Measurements on CsSnCl3 (P21/c) find a density of 3.46 g/cm³ (monoclinic, single crystal, X-ray density).
Task: estimate the r2SCAN+rVV10 result for monoclinic cesium tin chloride.
Answer: shear modulus 5.4 GPa, Young's modulus 14.2 GPa, Poisson ratio 0.31, density 3.59 g/cm³, hydrostatic bulk modulus 12.3 GPa and universal anisotropy index 0.63

Q: What does r2SCAN give for tetragonal titanium tin arsenide TiSnAs (No. 129)?
A: The mean Bader charge (Ti) is 1.42 e, the mean Bader charge (Sn) is -0.03 e and the mean Bader charge (As) is -1.38 e.